Simulation summary

formula  space group  method  result
fluorite-type PbF$_2$  -  PBEsol  volume of the unit cell (Z = 4) 204.5 Å³
MgZnTe$_3$  Pnma  r2SCAN+rVV10  volume of the unit cell (20 atoms) 574.0 Å³
Cs2NaInBr6  Fm-3m  r2SCAN+rVV10  volume of the unit cell (Z = 4) 1348 Å³; volume per atom 33.71 Å³
B1 ZrN  -  PBEsol  volume of the unit cell (8 atoms) 94.49 Å³
Na$_3$Tm$_5$Ag$_2$Te$_{10}$  C2/m  HSEsol  volume of the unit cell (40 atoms) 1152 Å³
InAl3N3As  R3m  SCAN+rVV10  volume of the unit cell (hexagonal axes, 24 atoms) 339.7 Å³; volume per atom 14.15 Å³
Cs$_2$NaLiTe$_2$  P$\bar{4}$m2  r2SCAN+rVV10  volume of the unit cell 223.6 Å³; number of formula units Z 1
Ti$_5$Mo$_4$  P$\bar{3}$m1  PBEsol  volume of the unit cell 140.4 Å³; number of formula units Z 1
Ba$_2$AsF  Fdd2  r2SCAN+rVV10  volume of the unit cell 1018 Å³; number of formula units Z 8
B$_2$PN  Cm  r2SCAN  volume of the unit cell 139.6 Å³; number of formula units Z 4
Pt$_2$NiCu$_3$  P$\bar{3}$m1  EAM (force field)  volume of the unit cell (Z = 1) 74.87 Å³; volume per atom 12.48 Å³
NbRuCo  Imma  r2SCAN  volume of the unit cell 167.1 Å³; number of atoms in the cell 12; volume per atom 13.92 Å³